HSE06 on a learned potential's paths gives O vacancy (v_{O}) diffusion in litharge (PbO) (ion charge: -2, path: the easiest) an E_mig of 0.41 eV. r2SCAN + SOC gives electrons in the conduction band of Ag2 Hg1 Si1 Te4 (space group I-42m) (remark: The undoped crystal's own electrons and holes change the coefficient by 10 μV/K or more up to 10¹⁹ per cm³ at 600 K and up to 10¹⁹ at 900 K, and the second set's often at heavier doping and lower temperature too. Those values hang on the gap, and on giving electrons and holes the same relaxation time. r2SCAN usually makes a gap too narrow. HSE06 gives these bands a gap of 0.48 eV) an absolute Seebeck coefficient S(T = 600 K) at doping level N = 1e+18 cm⁻³ of -155 uV/K, an absolute Seebeck coefficient S(T = 600 K) at doping level N = 1e+19 cm⁻³ of -190 uV/K and an absolute Seebeck coefficient S(T = 600 K) at doping level N = 1e+20 cm⁻³ of -103 uV/K. DFT-r2SCAN gives Ag2 La3 Si4 Zn2 (space group Immm) a plasma frequency of 3.05 eV, an rms electron group velocity at EF of 3.99 ×10⁵ m/s, a ρ·λ of 23.3 ×10⁻¹⁶ Ω m², a minimum plasma frequency of 2.72 eV, a largest principal plasma frequency of 3.29 eV and a product of bulk resistivity and mean free path (ρ0λ) along the optimal axis of 20.0 ×10⁻¹⁶ Ω m². DFT-r2SCAN gives RbMnScS3 (space group Cmcm) an energy above the convex hull of 17 meV atom⁻¹, a cohesive energy of the solid of 4.52 eV/atom and a calculated density of 3.22 g/cm^3. r2SCAN with HSE06 band edges gives a missing Cu atom in keutschite (AgCu2AsS4) (defect formation energy minimized over growth conditions) a formation energy (EF = Eg/2) of 0.01 eV. r2SCAN+rVV10 gives the S2 Sc2 Se1(0 1 0) surface (space group Immm) a specific surface energy of 0.59 J/m2. DFT-PBEsol predicts that Sn1 Ti2 Zn1 (space group I-4m2) has a minimum optical phonon frequency ω_min at the Γ point (imaginary modes negative) of 112.1 cm-1. r2SCAN shifted to the HSE06 gap + SOC predicts that Sr2CaTe3 (space group P-3m1) has a theoretical E_onset − Eg of 0.98 eV, a lowest photon energy with direct absorption coefficient α_dir ≥ 10 μm⁻¹ of 3.36 eV, a linear absorption coefficient (direct transitions, 589 nm) of 0.00 per μm and a theoretical maximum power conversion efficiency of a 0.5 μm thick solar cell from direct absorption of 2.3 %. DFT-r2SCAN predicts that Ag2Au7Ga2 (space group Immm) has an ε1 at 633 nm of -19 and an imaginary part of the dielectric function at 633 nm of 13. DFT-r2SCAN predicts that Fe2 In1 Sc1 (space group Pmma) (remark: metallic, and in good metals electrons carry most of the heat) has a bulk/shear modulus ratio of 1.69, a longitudinal sound velocity of 5.09 km/s, a transverse elastic wave velocity vt of 2.93 km/s, a Debye sound velocity vD of 3.25 km/s, a Debye temperature of 376 K and a minimum lattice thermal conductivity of 0.92 W/(m·K). r2SCAN+rVV10 predicts that Ag16Zn8Sn7MoTe8S24 (space group Cm) (remark: the magnetic order is undecided) has a total magnetic moment per atom of 0.03 μ_B/atom. r2SCAN+U gives Mg4Ni2TcO8 (space group Pmmn) an average volume per atom of 10.1 Å³/atom.